Within the RPA on a reaction (on r2SCAN's orbitals), half-Heusler yttrium platinum antimonide is found to have a RPA reaction energy for loss of solid Sb of 1.22 eV per Sb atom.